formula & symmetry & case & method & remark & result \\
\hline
S_Si at the MoSi$_2$(001)/Si(110) interface & - & 1.59×10¹⁴ per cm² & DFT-r2SCAN & the contact is strongly strained; an idealized interface; this method failed its lab check & site energy when replacing silicon in the interior of MoSi$_2$, with the main interface site taken as zero 1.67 eV \\
Ba8Bi4O17 & P1 & - & DFT-r2SCAN & - & Bi–O nearest-neighbor distance 2.05 Å; Ba–O nearest-neighbor distance 2.48 Å \\
TiCo$_6$Pt$_5$ & #65 & - & DFT-PBEsol & - & incompressibility 241 GPa \\
CrRh$_2$S$_4$ & #227 & - & vdW-DF2 & without LO-TO splitting & highest-frequency Γ mode without LO–TO splitting 287 cm-1 \\
BaMg$_6$Zn$_2$ & #123 & - & DFT-r2SCAN & - & bulk resistivity times mean free path along the axis where the product is largest 19.2 ×10⁻¹⁶ Ω m² \\
HfTi3 & P6/mmm & (20-21) surface & r2SCAN+rVV10 & - & workfunction 4.01 eV \\
Ti$_2$WPd & #71 & - & SevenNet-l3i5 (machine-learned potential) & - & cell volume per atom 15.7 Å³/atom \\
Ba2CaPd3O6 & Fmmm & interstitial H & r2SCAN with HSE06 band edges & further charges may be stable & charge-state transition level (+/0) referenced to the VBM 1.78 eV; donor ionization energy (+/0) 1.28 eV; acceptor ionization energy (0/-) 2.47 eV; charge-state transition level (0/-) under the CBM 0.59 eV \\